When trigonal barium aluminum vanadium oxide BaAlV2O8 (space group #164) is calculated with HSE06, the computed single-spin-channel band gap is 5.41 eV.